Q: What does r2SCAN+U give for CuNiFe4O8 in #12 (300 K)?
A: The phonon thermal conductivity (κ_ph) is 21 W m-1 K-1, the lattice thermal conductivity κ_l in the absence of isotopic disorder is 21 W m-1 K-1, the lattice thermal conductivity including grain-boundary scattering (100 nm grains) is 9.5 W m-1 K-1, the thermal diffusivity α (lattice only) is 6.7 mm²/s, the C_V/V is 3.06 MJ/(m³ K) and the mode-heat-capacity-weighted average anharmonic linewidth as a percentage of frequency is 1.4.

Q: What does r2SCAN+rVV10 give for SbOSe in #5 (600 K)?
A: The phonon thermal conductivity (κ_ph) is 1.0 W m-1 K-1, the lattice thermal conductivity κ_l in the absence of isotopic disorder is 1.0 W m-1 K-1, the lattice thermal conductivity including grain-boundary scattering (100 nm grains) is 0.91 W m-1 K-1, the thermal diffusivity α (lattice only) is 0.54 mm²/s, the C_V/V is 1.89 MJ/(m³ K) and the mode-heat-capacity-weighted average anharmonic linewidth as a percentage of frequency is 5.8.

Q: What does r²SCAN give for Zn2SiS4 in #121 (300 K)?
A: The phonon thermal conductivity (κ_ph) is 13 W m-1 K-1, the lattice thermal conductivity κ_l in the absence of isotopic disorder is 14 W m-1 K-1, the lattice thermal conductivity including grain-boundary scattering (100 nm grains) is 5.1 W m-1 K-1, the thermal diffusivity α (lattice only) is 7.7 mm²/s, the C_V/V is 1.73 MJ/(m³ K) and the mode-heat-capacity-weighted average anharmonic linewidth as a percentage of frequency is 1.6.

Q: What does r²SCAN give for Mg2Sn3O8 in #186 (600 K)?
A: The phonon thermal conductivity (κ_ph) is 5.6 W m-1 K-1, the lattice thermal conductivity κ_l in the absence of isotopic disorder is 5.6 W m-1 K-1, the lattice thermal conductivity including grain-boundary scattering (100 nm grains) is 3.9 W m-1 K-1, the thermal diffusivity α (lattice only) is 1.8 mm²/s, the C_V/V is 3.15 MJ/(m³ K) and the mode-heat-capacity-weighted average anharmonic linewidth as a percentage of frequency is 2.9.